When orthorhombic C8H9ClO2 (No. 62) is calculated with r2SCAN+rVV10, the principal component of the electric field gradient at the oxygen site is 17.4 ×10²¹ V/m², the quadrupole asymmetry parameter for oxygen is 0.67, the size of the O NMR quadrupolar coupling CQ is 10.8 MHz, the highest ν_NQR(O) is 3.02 MHz, the principal component of the electric field gradient at the chlorine site is 34.5 ×10²¹ V/m² and the quadrupole asymmetry parameter for chlorine is 0.09.

We ran r2SCAN+rVV10 on rhombohedral TlInBrCl (No. 160) and found that its principal component of the electric field gradient at the bromine site is 2.23 ×10²¹ V/m², its quadrupole asymmetry parameter for bromine is 0.00, its size of the Br NMR quadrupolar coupling CQ is 16.6 MHz, its highest ν_NQR(Br) is 8.32 MHz, its principal component of the electric field gradient at the chlorine site is 0.66 ×10²¹ V/m² and its quadrupole asymmetry parameter for chlorine is 0.00.

We ran r2SCAN+rVV10 on trigonal RbAcAu2Sb2 (No. 164) and found that its principal component of the electric field gradient at the rubidium site is -1.91 ×10²¹ V/m², its quadrupole asymmetry parameter for rubidium is 0.00, its size of the Rb NMR quadrupolar coupling CQ is 6.17 MHz, its highest ν_NQR(Rb) is 3.09 MHz, its principal component of the electric field gradient at the actinium site is 3.05 ×10²¹ V/m² and its quadrupole asymmetry parameter for actinium is 0.00.

We ran r2SCAN on tetragonal BaLaMg2Ru (No. 123) and found that its principal component of the electric field gradient at the ruthenium site is 17.3 ×10²¹ V/m², its quadrupole asymmetry parameter for ruthenium is 0.00, its size of the Ru NMR quadrupolar coupling CQ is 192 MHz and its highest ν_NQR(Ru) is 57.7 MHz.

We ran r2SCAN on tetragonal Pd2RhSn (No. 123) and found that its principal component of the electric field gradient at the tin site is 3.73 ×10²¹ V/m² and its quadrupole asymmetry parameter for tin is 0.00.

When RbNa2AgO2 (Pnnm) is calculated with r2SCAN, the principal component of the electric field gradient at the rubidium site is 9.23 ×10²¹ V/m², the quadrupole asymmetry parameter for rubidium is 0.37, the size of the Rb NMR quadrupolar coupling CQ is 29.8 MHz, the highest ν_NQR(Rb) is 15.2 MHz, the principal component of the electric field gradient at the sodium site is 2.93 ×10²¹ V/m² and the quadrupole asymmetry parameter for sodium is 0.12.

We ran r2SCAN on hexagonal PrCo3Ga2 (No. 191) and found that its principal component of the electric field gradient at the gallium site is -9.33 ×10²¹ V/m², its quadrupole asymmetry parameter for gallium is 0.76, its size of the Ga NMR quadrupolar coupling CQ is 38.6 MHz and its highest ν_NQR(Ga) is 21.1 MHz.

When tetragonal Ta4Ru5Zn (No. 123) is calculated with r2SCAN, the principal component of the electric field gradient at the zinc site is -2.03 ×10²¹ V/m², the quadrupole asymmetry parameter for zinc is 0.00, the size of the Zn NMR quadrupolar coupling CQ is 5.99 MHz and the highest ν_NQR(Zn) is 1.80 MHz.

When orthorhombic LaAg2Al (No. 62) is calculated with r2SCAN, the principal component of the electric field gradient at the aluminum site is -0.92 ×10²¹ V/m², the quadrupole asymmetry parameter for aluminum is 0.75, the size of the Al NMR quadrupolar coupling CQ is 3.27 MHz and the highest ν_NQR(Al) is 0.900 MHz.

We ran r2SCAN on tetragonal BaRh2GaP (No. 107) and found that its principal component of the electric field gradient at the gallium site is 2.00 ×10²¹ V/m², its quadrupole asymmetry parameter for gallium is 0.00, its size of the Ga NMR quadrupolar coupling CQ is 8.27 MHz, its highest ν_NQR(Ga) is 4.13 MHz, its principal component of the electric field gradient at the phosphorus site is -0.24 ×10²¹ V/m² and its quadrupole asymmetry parameter for phosphorus is 0.00.

We ran r2SCAN on monoclinic Rb2Rh2US6 (No. 12) and found that its principal component of the electric field gradient at the rubidium site is -9.25 ×10²¹ V/m², its quadrupole asymmetry parameter for rubidium is 0.15, its size of the Rb NMR quadrupolar coupling CQ is 29.9 MHz, its highest ν_NQR(Rb) is 15.0 MHz, its principal component of the electric field gradient at the rhodium site is 1.43 ×10²¹ V/m² and its quadrupole asymmetry parameter for rhodium is 0.94.

We ran r2SCAN on cubic BaRu4As12 (No. 204) and found that its principal component of the electric field gradient at the barium site is 0.00 ×10²¹ V/m², its principal component of the electric field gradient at the ruthenium site is 5.80 ×10²¹ V/m², its quadrupole asymmetry parameter for ruthenium is 0.00, its size of the Ru NMR quadrupolar coupling CQ is 64.5 MHz, its highest ν_NQR(Ru) is 19.3 MHz and its principal component of the electric field gradient at the arsenic site is -13.3 ×10²¹ V/m².